According to HSE06, Sr3SmRhO6 in R-3c (remark: 4f levels left out) has a computed band gap of 3.95 eV. At the GW (G0W0 from r²SCAN) level, Ta9VO25 in I-4, no. 82 shows a computed band gap of 4.41 eV. At the HSE06 level, La3Co2ScO9 in P-3m1, no. 164 shows a computed band gap of 3.85 eV. At the HSE06 level, C4H8AgFN8 in P-1 shows a computed band gap of 5.12 eV. At the HSE06 level, In2Ga3P3Te3 in Cm, no. 8 shows a computed band gap of 1.39 eV. According to r²SCAN+rVV10, RbMg2Cd2Sb3 in Pmmm has a computed band gap of 0.60 eV. At the DD-r²SCANH level, Na2ScSbS4 in P2/m, no. 10 (cell parameters taken from Na2ScSbSe4) shows a computed band gap of 2.40 eV. At the HSE06 level, Cu2Mg5V2O12 in C2/m shows a computed band gap of 2.41 eV.